First-principles data

| crystal | space group | functional | remark | result |
|---|---|---|---|---|
| BaPdF₄ | I4/mcm | r²SCAN+SOC | The undoped crystal's own electrons and holes change the coefficient by 10 μV/K or more up to 10¹⁸ per cm³ at 900 K, and the second set's often at heavier doping and lower temperature too. Those values hang on the gap, and on giving electrons and holes the same relaxation time. r2SCAN usually makes a gap too narrow. HSE06 gives these bands a gap of 3.75 eV; The holes are so heavy that they may hop rather than move in bands, which the calculation assumes | conductivity-to-relaxation-time ratio (undoped, a direction, 900 K) 0.00012 ×10¹⁸ per Ω m s; ratio of c-axis electrical conductivity to relaxation time at 900 K without doping 0.00024 ×10¹⁸ per Ω m s |
| Sb₂TeSe₂ | R3̄m | HSE06+SOC | - | electrical conductivity per relaxation time σ/τ of the undoped material at 300 K 5.7e-05 ×10¹⁸ per Ω m s; electrical conductivity per relaxation time σ/τ of the undoped material at 900 K 0.40 ×10¹⁸ per Ω m s |